Calculations on Mn2AsO6 (space group P321) with r2SCAN+U yield an average volume per atom of 9.6 Å^3/atom.